First-principles data

crystal & space group & theory & remark & result \\
\hline
GeBi₄STe₆ & P3̄m1 & LDA & - & volume of the unit cell 363.3 Å³; number of atoms in the cell 12; volume per atom 30.28 Å³ \\
Sn₄CuAuNi₂ & P3̄m1 & LDA & - & volume of the unit cell 143.5 Å³; number of formula units Z 1; volume per atom 17.94 Å³ \\
Cr3Si-type SnMo₃ & - & PET-OMAD-S (machine-learned potential) & - & volume of the unit cell 129.6 Å³; number of formula units Z 2; volume per atom 16.21 Å³ \\
HgAg₂Cl₂Br₂ & C2 & HSE06 & - & volume of the unit cell 452.5 Å³; number of formula units Z 2 \\
V₅Ba₅O₁₄ & C2 & r2SCAN+U & - & volume of the unit cell (48 atoms) 694.6 Å³ \\
In2Al2As3Bi & R3m & GFN1-xTB (tight binding) & - & volume of the unit cell (hexagonal axes, 24 atoms) 644.2 Å³ \\
CaAs₂ & Pnma & r²SCAN & - & volume of the unit cell 277.8 Å³; number of formula units Z 4 \\
LaNbO4 & I41/amd & r2SCAN+rVV10 & - & volume of the unit cell 392.6 Å³; number of formula units Z 4 \\
Ga₂AlIr₂La₂ & Cm & GGA-PBEsol & - & volume of the unit cell (14 atoms) 281.9 Å³ \\
MgAuCa₆ & C2/m & GGA-PBE & - & volume of the unit cell 557.2 Å³; number of atoms in the cell 16 \\
Hg₂Zn₂SSe₃ & R3m & GGA-PBEsol & - & volume of the unit cell (hexagonal axes) 593.4 Å³; number of formula units Z 3 \\
CaK₂Br₄ & I4/mmm & HSE06 & - & volume of the unit cell (Z = 2) 537.6 Å³ \\
Mo₂N & P6₃/mmc & r²SCAN & - & volume of the unit cell 72.12 Å³; number of atoms in the cell 6; volume per atom 12.02 Å³ \\
TiCoLa₂O₆ & Fm3̄m & GGA-PBE & not the ground state & volume of the unit cell (Z = 4) 486.9 Å³; volume per atom 12.17 Å³ \\
Be₂CON₂ & Pmc2₁ & r2SCAN+rVV10 & - & volume of the unit cell (12 atoms) 86.28 Å³; volume per atom 7.190 Å³ \\
PbCdCa & P6̄2m & PET-OMat-S (machine-learned potential) & - & volume of the unit cell 260.2 Å³; number of atoms in the cell 9 \\
BeAg₂GeSe₄ & I4̄ & r²SCAN & - & volume of the unit cell (Z = 2) 368.2 Å³; volume per atom 23.01 Å³ \\
SnZn3O4 & P3m1 & PET-OMat-S (machine-learned potential) & - & volume of the unit cell (8 atoms) 111.4 Å³ \\
Cu₂SiSe₃ & Cc & PET-OMat-S+D3(BJ) (machine-learned potential) & - & volume of the unit cell 488.5 Å³; number of formula units Z 4 \\
wurtzite ZnS & - & PET-MAD-S 1.6+D3(BJ) (machine-learned potential) & - & volume of the unit cell 77.19 Å³; number of atoms in the cell 4 \\
Pd₃Te₂ & R32 & PET-OMat-S (machine-learned potential) & - & volume of the unit cell (hexagonal axes, Z = 3) 329.2 Å³ \\
ScGaI & P-3m1 & r2SCAN+rVV10 & - & volume of the unit cell 154.5 Å³; number of atoms in the cell 6 \\
YSc₆N₇ & I4/mmm & N12 & - & volume of the unit cell 321.9 Å³; number of formula units Z 2 \\
VZrN₂ & P4/mmm & PET-OMat-S (machine-learned potential) & - & volume of the unit cell 43.00 Å³; number of formula units Z 1 \\